{"compound": "C2GaTa4", "space_group": "Cmcm", "method": "the Boltzmann equation for a metal (on r²SCAN's electron-phonon coupling, with PBEsol's spin-orbit correction)", "electron mean free path λ at 300 K (r2SCAN, with any SOC correction) [nm]": 4.9, "phonon-limited electrical resistivity at 300 K [μΩ cm]": 51.09, "electrical resistivity of a square nanowire 8 nm wide at 300 K (r2SCAN, with any SOC correction) [μΩ cm]": 50.9, "electron Drude lifetime τD at T = 300 K from r2SCAN, with spin–orbit correction if any [fs]": 10.4, "r2SCAN electrical resistivity anisotropy ratio (max/min, including any SOC correction)": 2.41, "lowest principal value of ρe-ph at 300 K from r2SCAN with any correction for spin-orbit interaction [μΩ cm]": 34.66}
{"compound": "BaMg5Pd2", "space_group": "Immm", "method": "phonons alone in r²SCAN, at 300 K", "electron mean free path λ at 300 K (r2SCAN, with any SOC correction) [nm]": 10.5, "phonon-limited electrical resistivity at 300 K (r2SCAN, including any spin-orbit correction) [μΩ cm]": 15.64}
{"compound": "N8Sc3Ti5", "space_group": "R-3m", "method": "phonons alone in r²SCAN, at 300 K", "electron mean free path λ at 300 K (r2SCAN, with any SOC correction) [nm]": 4.5, "phonon-limited electrical resistivity at 300 K [μΩ cm]": 24.46}
{"compound": "NZnZr3", "space_group": "Cmcm", "method": "phonons alone in r²SCAN, at 300 K", "electron mean free path λ at 300 K (r2SCAN, with any SOC correction) [nm]": 3.4, "phonon-limited electrical resistivity at 300 K [μΩ cm]": 57.27}